Simulation summary

Sc₅Ir₄Cu in P4/mmm by r2SCAN meta-GGA → real part of the dielectric function at 633 nm -9.1, imaginary part of the relative permittivity at 633 nm 12
Sr3Pd2Ga4 in C2/m by r2SCAN meta-GGA → real part of the dielectric function at 633 nm -10, imaginary part of the relative permittivity at 633 nm 9.6
SrAg₃Ga₂ in C2/m by r2SCAN meta-GGA → real part of the dielectric function at 633 nm -15, imaginary part of the relative permittivity at 633 nm 11
YPt2Si2 in I4/mmm by r2SCAN meta-GGA → real part of the dielectric function at 633 nm -2.7, imaginary part of the relative permittivity at 633 nm 12
CaLaPdPt in F4̄3m by r2SCAN meta-GGA → real part of the dielectric function at 633 nm 1.5, imaginary part of the relative permittivity at 633 nm 15
Mg₄PtAu₃ in P4/mmm by r2SCAN meta-GGA → real part of the dielectric function at 633 nm -27, imaginary part of the relative permittivity at 633 nm 14
YMn₂C₂ in Fddd by r2SCAN meta-GGA → real part of the dielectric function at 633 nm 1.8, imaginary part of the relative permittivity at 633 nm 17
SrPt3P in P4/nmm by r2SCAN meta-GGA → real part of the dielectric function at 633 nm 1.6, imaginary part of the relative permittivity at 633 nm 23
Pt₂AuZn₂ in P4/mbm by r2SCAN meta-GGA → real part of the dielectric function at 633 nm -8.2, imaginary part of the relative permittivity at 633 nm 14
Pd8PtIn2 in C2/m by r2SCAN meta-GGA → real part of the dielectric function at 633 nm -9.6, imaginary part of the relative permittivity at 633 nm 18
Sr₂MgAu₄Ge₃ in P4̄m2 by r2SCAN meta-GGA → real part of the dielectric function at 633 nm 1.5, imaginary part of the relative permittivity at 633 nm 15
Sc₃Rh₃Ge₂As in P6̄2m by r2SCAN meta-GGA → real part of the dielectric function at 633 nm 6.0, imaginary part of the relative permittivity at 633 nm 14
Pd5Pt2Cu in Immm by r2SCAN meta-GGA → real part of the dielectric function at 633 nm -19, imaginary part of the relative permittivity at 633 nm 18
La₅IrAg₂ in Pbam by r2SCAN meta-GGA → real part of the dielectric function at 633 nm -8.4, imaginary part of the relative permittivity at 633 nm 14
ZrTaAg in P4/nmm by r2SCAN meta-GGA → real part of the dielectric function at 633 nm 5.7, imaginary part of the relative permittivity at 633 nm 23
LaAu₂Zn₅ in Immm by r2SCAN meta-GGA → real part of the dielectric function at 633 nm -14, imaginary part of the relative permittivity at 633 nm 21